Q: What does PBEsol give for Lu2AsTe (space group R-3m)?
A: The min. optical phonon freq. at Γ (imag. as negative) is 98.96 cm^-1.

Task: estimate the PBEsol result for inverse Heusler Fe2CoSi (space group F-43m) (+0.75% biaxial strain in the (001) plane).
Answer: min. optical phonon freq. at Γ (imag. as negative) 264.1 cm^-1

Q: What does PBEsol give for MgScS2 (space group R-3m)?
A: The min. optical phonon freq. at Γ (imag. as negative) is 207.2 cm^-1, the phonon-induced electrical resistivity parallel to the basal plane at 300 K is 24.17 uOhm cm, the ρph(300 K) along c is 46.79 uOhm cm, the EPC constant λ is 0.349 and the electronic mean free path ℓ at 300 K is 5.616 nm.

Q: What does HISS give for SrInGeH (space group P3m1)?
A: The min. optical phonon freq. at Γ (imag. as negative) is 98.81 cm^-1.